1. intermetallic PtNi6Cu [P4/mmm, tetragonal]: HSE06 cell volume V (8 atoms) 96.77 Å³, volume per atom 12.10 Å³
2. tin mercury zinc telluride SnHg2ZnTe4 [Pmm2, orthorhombic]: r²SCAN0 cell volume V 282.0 Å³, number of formula units Z 1
3. MoSeS [P-6m2]: PET-MAD-S 1.6+D3(BJ) (machine-learned potential) cell volume V (12 atoms) 230.5 Å³
4. NaHf7Si7Te7 [C2/c]: r2SCAN cell volume V 2193 Å³, number of atoms in the cell 88
5. Ti4AgSiN2 [P-6m2, hexagonal]: PBEsol cell volume V (Z = 1) 100.9 Å³
6. indium silicide In4Si [P2/m, monoclinic]: r2SCAN cell volume V 2034 Å³, number of formula units Z 16, volume per atom 25.43 Å³
7. intermetallic Zr2Ni3 [Cmce, orthorhombic]: PBEsol cell volume V (20 atoms) 297.6 Å³
8. SnTiS2Se2 [P3m1, trigonal]: r²SCAN+rVV10 cell volume V (12 atoms) 275.5 Å³, volume per atom 22.96 Å³
9. palladium iridium silicide PdIrSi2 [P21/m, monoclinic]: PBE cell volume V (8 atoms) 118.9 Å³
10. intermetallic Li2Pb [Fd-3m, cubic]: PET-OMat-S (machine-learned potential) cell volume V 511.4 Å³, number of formula units Z 8
11. intermetallic CsHg [P-1, triclinic]: PBE cell volume V (Z = 4) 421.5 Å³
12. lithium manganese chloride Li6MnCl8 [Fm-3m, cubic]: LDA cell volume V (60 atoms) 1004 Å³, volume per atom 16.73 Å³
13. hafnium tantalum carbide HfTaC2 [R-3m, rhombohedral]: r²SCAN+rVV10 cell volume V (hexagonal axes) 140.0 Å³, number of atoms in the cell 12
14. orthorhombic SnSe [Pnma, orthorhombic]: rev-vdW-DF2 cell volume V 218.0 Å³, number of atoms in the cell 8
15. lithium arsenide Li3As [Fm-3m, cubic]: PBE cell volume V (16 atoms) 230.4 Å³
16. Li3Pd2Ga4 [P-3m1]: r2SCAN cell volume V 127.4 Å³, number of atoms in the cell 9
17. intermetallic CsHgBi [P3121, trigonal]: PBE cell volume V 461.9 Å³, number of formula units Z 3, volume per atom 51.32 Å³
18. Sr2Sb2O7 [Cmc21, orthorhombic]: SevenNet-l3i5 (machine-learned potential) cell volume V 639.0 Å³, number of atoms in the cell 44, volume per atom 14.52 Å³
19. SnICl [P21/m, monoclinic]: rev-vdW-DF2 cell volume V 191.2 Å³, number of formula units Z 2
20. Ba4Mo2SO7 [C2/m, monoclinic]: PBEsol cell volume V 459.2 Å³, number of atoms in the cell 28, volume per atom 16.40 Å³
21. KCuFe(PO4)2 [P21/c, monoclinic]: r²SCAN+U cell volume V 647.9 Å³, number of atoms in the cell 52
22. copper carbide Cu2C [Fm-3m, cubic]: PET-OMat-S (machine-learned potential) cell volume V (Z = 4) 123.0 Å³
23. magnesium manganese molybdenum oxide Mg7MnMo16O32 [I-42m, tetragonal]: r²SCAN+U cell volume V (112 atoms) 1361 Å³
24. Ge3Si [P-3m1, trigonal]: PET-OMat-S (machine-learned potential) cell volume V 183.2 Å³, number of atoms in the cell 8